Computed values

CrPd3Se4 (space group P-43m, no. 215) | DFT-r2SCAN (remark: With all its spins parallel, the crystal lies 0.45 meV per spin above this order in r2SCAN, which is far less than in the model. So its spins don't follow the model, and none of these values can be relied on) | average Cr spin magnetic moment within the atomic sphere: 0.64 Bohr magnetons